Q: What does PBEsol+DMFT give for Hf₃MoRu₂ (P4/mmm)?
A: The largest paramagnetic-state d-shell local moment at long times is 0.220 μ_B, the maximum equal-time d-shell moment is 1.772 μ_B and the quasiparticle mass renormalisation is 1.115.

Q: What does PBEsol+DMFT give for MgMoF₆ (R3̄)?
A: The largest paramagnetic-state d-shell local moment at long times is 1.869 μ_B and the maximum equal-time d-shell moment is 2.092 μ_B.

Task: estimate the PBEsol+DMFT result for Co₅Pd₃ (Amm2).
Answer: largest paramagnetic-state d-shell local moment at long times 1.400 μ_B, maximum equal-time d-shell moment 1.817 μ_B and quasiparticle mass renormalisation 3.412

Q: What does PBEsol+DMFT give for WTiMo2Te8 (Pmm2)?
A: The largest paramagnetic-state d-shell local moment at long times is 0.308 μ_B, the maximum equal-time d-shell moment is 1.830 μ_B and the quasiparticle mass renormalisation is 1.156.

Q: What does PBEsol+DMFT give for TaMoSe3Te (P3m1)?
A: The largest paramagnetic-state d-shell local moment at long times is 0.023 μ_B, the maximum equal-time d-shell moment is 1.777 μ_B and the quasiparticle mass renormalisation is 1.011.

Q: What does PBEsol+DMFT give for BaRhCoAs₂ (F222)?
A: The largest paramagnetic-state d-shell local moment at long times is 0.354 μ_B, the maximum equal-time d-shell moment is 1.480 μ_B and the quasiparticle mass renormalisation is 1.322.

Q: What does PBEsol+DMFT give for Ti2Al5 (C2/m)?
A: The largest paramagnetic-state d-shell local moment at long times is 0.230 μ_B, the maximum equal-time d-shell moment is 1.673 μ_B and the quasiparticle mass renormalisation is 1.203.

Q: What does PBEsol+DMFT give for rutile-type ruthenium(IV) oxide?
A: The largest paramagnetic-state d-shell local moment at long times is 0.674 μ_B, the maximum equal-time d-shell moment is 1.670 μ_B and the quasiparticle mass renormalisation is 1.692.

Q: What does PBEsol+DMFT give for Sr₂Mn₂OSe₂F₂ (I4/mmm)?
A: The largest paramagnetic-state d-shell local moment at long times is 4.795 μ_B and the maximum equal-time d-shell moment is 4.816 μ_B.

Task: estimate the PBEsol+DMFT result for CoRuAu2 (I-4m2).
Answer: largest paramagnetic-state d-shell local moment at long times 1.725 μ_B and maximum equal-time d-shell moment 1.937 μ_B

Q: What does PBEsol+DMFT give for Fe14CoCd (Cmmm)?
A: The largest paramagnetic-state d-shell local moment at long times is 2.109 μ_B and the maximum equal-time d-shell moment is 2.499 μ_B.

Q: What does PBEsol+DMFT give for F substituting for O (site 3 of 4) in Pb2MoO5 (C2/m) (1 in 20)?
A: The largest paramagnetic-state d-shell local moment at long times is 0.824 μ_B and the maximum equal-time d-shell moment is 1.640 μ_B.

Task: estimate the PBEsol+DMFT result for HfNb₃S₆ (R3̄).
Answer: largest paramagnetic-state d-shell local moment at long times 0.000 μ_B and maximum equal-time d-shell moment 1.655 μ_B

Task: estimate the PBEsol+DMFT result for TiNbCo₅Ni (Pmm2).
Answer: largest paramagnetic-state d-shell local moment at long times 0.408 μ_B, maximum equal-time d-shell moment 1.734 μ_B and quasiparticle mass renormalisation 1.623

Task: estimate the PBEsol+DMFT result for Cr3FeS4 (I-42m).
Answer: largest paramagnetic-state d-shell local moment at long times 3.491 μ_B and maximum equal-time d-shell moment 3.737 μ_B

Q: What does PBEsol+DMFT give for Al substituting for Ge in Cu2FeGeSe4 (Fmm2) (1 in 4)?
A: The largest paramagnetic-state d-shell local moment at long times is 3.106 μ_B and the maximum equal-time d-shell moment is 3.206 μ_B.

Task: estimate the PBEsol+DMFT result for SrVP₂O₈ (C2/m).
Answer: largest paramagnetic-state d-shell local moment at long times 0.999 μ_B and maximum equal-time d-shell moment 1.526 μ_B

Q: What does PBEsol+DMFT give for Ba₂RuZnN (P4/mmm)?
A: The largest paramagnetic-state d-shell local moment at long times is 0.078 μ_B and the maximum equal-time d-shell moment is 1.468 μ_B.

Q: What does PBEsol+DMFT give for W4MoN5 (P-6m2)?
A: The largest paramagnetic-state d-shell local moment at long times is 0.122 μ_B, the maximum equal-time d-shell moment is 1.714 μ_B and the quasiparticle mass renormalisation is 1.036.

Task: estimate the PBEsol+DMFT result for SrCuF₆ (C2/m) (in the CaCuF₆ lattice).
Answer: largest paramagnetic-state d-shell local moment at long times 0.778 μ_B, maximum equal-time d-shell moment 1.313 μ_B and quasiparticle mass renormalisation 2.321

Task: estimate the PBEsol+DMFT result for Fe₃GaN (Cmcm) (biaxially strained by +1% in the (001) plane).
Answer: largest paramagnetic-state d-shell local moment at long times 1.736 μ_B, maximum equal-time d-shell moment 2.307 μ_B and quasiparticle mass renormalisation 3.641

Task: estimate the PBEsol+DMFT result for MnCoSb₃ (Cmmm) (in the MnCoBi₃ lattice).
Answer: largest paramagnetic-state d-shell local moment at long times 3.727 μ_B and maximum equal-time d-shell moment 3.836 μ_B

Q: What does PBEsol+DMFT give for CuC₄N₆ (P4₂/mnm) (in the MnC₄N₆ lattice)?
A: The largest paramagnetic-state d-shell local moment at long times is 0.740 μ_B and the maximum equal-time d-shell moment is 0.891 μ_B.

Task: estimate the PBEsol+DMFT result for Ir₃Rh (Pm3̄m).
Answer: largest paramagnetic-state d-shell local moment at long times 0.064 μ_B, maximum equal-time d-shell moment 1.285 μ_B and quasiparticle mass renormalisation 1.035

Q: What does PBEsol+DMFT give for Mn₂CoGe (P4/mmm) (biaxially strained by +1.5% in the (001) plane)?
A: The largest paramagnetic-state d-shell local moment at long times is 2.475 μ_B and the maximum equal-time d-shell moment is 2.928 μ_B.

Task: estimate the PBEsol+DMFT result for Hf2NbVN2 (Pm).
Answer: largest paramagnetic-state d-shell local moment at long times 0.207 μ_B, maximum equal-time d-shell moment 1.841 μ_B and quasiparticle mass renormalisation 1.169

Q: What does PBEsol+DMFT give for AlV₃C₂N₂ (P6̄m2)?
A: The largest paramagnetic-state d-shell local moment at long times is 0.316 μ_B, the maximum equal-time d-shell moment is 1.764 μ_B and the quasiparticle mass renormalisation is 1.350.

Task: estimate the PBEsol+DMFT result for CoPdAg₂In (P3m1) (biaxially strained by +2.4% in the (0001) plane, cell otherwise fixed).
Answer: largest paramagnetic-state d-shell local moment at long times 1.913 μ_B and maximum equal-time d-shell moment 1.980 μ_B

Task: estimate the PBEsol+DMFT result for CrRhAs (P31m) (remark: not the ground state).
Answer: largest paramagnetic-state d-shell local moment at long times 3.845 μ_B and maximum equal-time d-shell moment 4.016 μ_B

Task: estimate the PBEsol+DMFT result for Fe₄Pt₃Ni (Pmmm) (in the Fe₄Co₃Ni lattice).
Answer: largest paramagnetic-state d-shell local moment at long times 2.176 μ_B and maximum equal-time d-shell moment 2.501 μ_B

Q: What does PBEsol+DMFT give for LuNb₂Al₄ (I4/mmm)?
A: The largest paramagnetic-state d-shell local moment at long times is 0.084 μ_B, the maximum equal-time d-shell moment is 1.754 μ_B and the quasiparticle mass renormalisation is 1.073.

Task: estimate the PBEsol+DMFT result for Co₂PtSnGe (Amm2) (at a pressure of 6 GPa).
Answer: largest paramagnetic-state d-shell local moment at long times 0.740 μ_B, maximum equal-time d-shell moment 1.535 μ_B and quasiparticle mass renormalisation 2.353